Calculated properties

Nb2V3Al (R-3m, no. 166), +1.2% biaxial strain in the (11-20) plane
functional: HSE06
lowest optical-branch frequency at the BZ center (negative for an imaginary mode): 140.6 cm-1

γ-molybdenum monocarbide, +3% biaxial strain in the (10-10) plane, other dimensions held
functional: r2SCAN
lowest optical-branch frequency at the BZ center (negative for an imaginary mode): 403.7 cm-1

Sc2MnCo2Sn (P-3m1, no. 164)
functional: PBEsol
lowest optical-branch frequency at the BZ center (negative for an imaginary mode): 123.5 cm-1

FrBaF3 (R3c, no. 161)
functional: HSE06
lowest optical-branch frequency at the BZ center (negative for an imaginary mode): 26.80 cm-1

Ga3B2P3Sb2 (R3m), -0.5% biaxial strain in the (0001) plane
functional: PET-OMAD-S (machine-learned potential)
lowest optical-branch frequency at the BZ center (negative for an imaginary mode): 32.47 cm-1

211 MAX phase Ta2AlC
functional: HSE06
lowest optical-branch frequency at the BZ center (negative for an imaginary mode): 65.75 cm-1

SrCaSc4O8 (F-43m, no. 216), +1.5% biaxial strain in the (110) plane
functional: HSE06
lowest optical-branch frequency at the BZ center (negative for an imaginary mode): 153.0 cm-1

gadolinium pyrosilicate (Gd2Si2O7) (C2/m, no. 12), +0.75% biaxial strain in the (100) plane
functional: PBEsol
lowest optical-branch frequency at the BZ center (negative for an imaginary mode): 76.84 cm-1

Ga2Al3As3Sb2 (Imm2, no. 44), -1.5% biaxial strain in the (001) plane
functional: MACE-MPA-0+D3(BJ) (machine-learned potential)
lowest optical-branch frequency at the BZ center (negative for an imaginary mode): 51.43 cm-1

8H-zinc sulphide (P6_3mc, no. 186), -2.4% biaxial strain in the (10-10) plane
functional: HSE06
lowest optical-branch frequency at the BZ center (negative for an imaginary mode): 32.35 cm-1

HfSSe (P3m1, no. 156)
functional: PET-OMAD-S+D3(BJ) (machine-learned potential)
lowest optical-branch frequency at the BZ center (negative for an imaginary mode): 21.29 cm-1

Cd4S2SeTe (R3m, no. 160), -0.75% uniaxial strain along [1-100]
functional: Stillinger-Weber (force field)
lowest optical-branch frequency at the BZ center (negative for an imaginary mode): 47.15 cm-1

Al3GaC2O2 (Fmm2, no. 42)
functional: PBEsol
lowest optical-branch frequency at the BZ center (negative for an imaginary mode): 169.2 cm-1

CuCNTe (R3m)
functional: PET-OMat-S+D3(BJ) (machine-learned potential)
lowest optical-branch frequency at the BZ center (negative for an imaginary mode): 102.6 cm-1
average lattice thermal conductivity at 300 K: 3.482 W/m·K
κph(300 K) perpendicular to the c axis: 2.900 W/m·K
κL along the c axis at 300 K: 4.645 W/m·K
orientation-averaged phonon thermal conductivity at 300 K for isotopically pure material: 3.497 W/m·K

silver aluminium telluride (AgAlTe2) (P-4m2, no. 115)
functional: r2SCAN
lowest optical-branch frequency at the BZ center (negative for an imaginary mode): 42.51 cm-1
average lattice thermal conductivity at 300 K: 2.794 W/m·K
κph(300 K) perpendicular to the c axis: 3.108 W/m·K
κL along the c axis at 300 K: 2.165 W/m·K
orientation-averaged phonon thermal conductivity at 300 K for isotopically pure material: 2.814 W/m·K

YSbO4 (P2_1/c, no. 14)
functional: r2SCAN+D3(BJ)
lowest optical-branch frequency at the BZ center (negative for an imaginary mode): 60.63 cm-1
mean electronic dielectric constant ε∞: 3.926
polarization-averaged long-wavelength refractive index: 1.981

CsRb3K2As2 (P3m1, no. 156), -1% uniaxial strain along [0001]
functional: r2SCAN
lowest optical-branch frequency at the BZ center (negative for an imaginary mode): 37.39 cm-1

CdSiN2 (I-42d)
functional: r2SCAN
lowest optical-branch frequency at the BZ center (negative for an imaginary mode): 126.5 cm-1
average lattice thermal conductivity at 300 K: 24.95 W/m·K
κph(300 K) perpendicular to the c axis: 25.58 W/m·K
κL along the c axis at 300 K: 23.69 W/m·K
orientation-averaged phonon thermal conductivity at 300 K for isotopically pure material: 26.42 W/m·K

BeZn3O4 (I-42m)
functional: HSE06
lowest optical-branch frequency at the BZ center (negative for an imaginary mode): 152.9 cm-1

Sn4Si3C (P3m1, no. 156), +2.25% biaxial strain in the (0001) plane, other dimensions held
functional: PBEsol
lowest optical-branch frequency at the BZ center (negative for an imaginary mode): 44.17 cm-1

Mg4IrCu (I422, no. 97)
functional: PBEsol
lowest optical-branch frequency at the BZ center (negative for an imaginary mode): 96.84 cm-1

CuAl4 (R-3m)
functional: HSE06
lowest optical-branch frequency at the BZ center (negative for an imaginary mode): 93.21 cm-1

ZnAg2SiS4 (Pmn2_1, no. 31)
functional: PBEsol
lowest optical-branch frequency at the BZ center (negative for an imaginary mode): 36.36 cm-1
mean electronic dielectric constant ε∞: 6.812
polarization-averaged long-wavelength refractive index: 2.610

FrK2F3 (P-3m1, no. 164), +1.2% uniaxial strain along [0001]
functional: PET-MAD-S 1.6 (machine-learned potential)
lowest optical-branch frequency at the BZ center (negative for an imaginary mode): -42.73 cm-1

TaNb5S6 (P-31m), +1% biaxial strain in the (0001) plane
functional: MACE-MPA-0 (machine-learned potential)
lowest optical-branch frequency at the BZ center (negative for an imaginary mode): -59.48 cm-1

half-Heusler sodium zinc antimonide
functional: LDA
lowest optical-branch frequency at the BZ center (negative for an imaginary mode): 159.9 cm-1

BiSb3STe5 (Pm, no. 6), -1.2% uniaxial strain along [001]
functional: r2SCAN+D3(BJ)
lowest optical-branch frequency at the BZ center (negative for an imaginary mode): 34.77 cm-1

barium acetylide (BaC2) (C2/m, no. 12)
functional: PET-OMAD-S (machine-learned potential)
lowest optical-branch frequency at the BZ center (negative for an imaginary mode): 173.3 cm-1

ordered Ga0.4Al0.6As (Cm, no. 8), -0.8% uniaxial strain along [100]
functional: PBEsol
lowest optical-branch frequency at the BZ center (negative for an imaginary mode): 68.81 cm-1

CdZn4S4Se (R3m, no. 160)
functional: PET-MAD-S 1.6 (machine-learned potential)
lowest optical-branch frequency at the BZ center (negative for an imaginary mode): 31.45 cm-1

Ca2HfSe4 (I4/mmm, no. 139)
functional: MACE-MPA-0 (machine-learned potential)
lowest optical-branch frequency at the BZ center (negative for an imaginary mode): -73.84 cm-1

MgTiTeO6 (P312, no. 149)
functional: HSEsol
lowest optical-branch frequency at the BZ center (negative for an imaginary mode): 96.77 cm-1